Computed values

huntite-type SmFe3B4O12
functional: r²SCAN+U
highest spin magnetic moment μ_spin in any atom-centred sphere with 4f moments left out: 4.04 Bohr magnetons